Computed values

Compound & Space group & Functional & Unit cell volume (Z = 4) [Å³] \\
\hline
TaTiSi & No. 127 & AM05 & 184.5 \\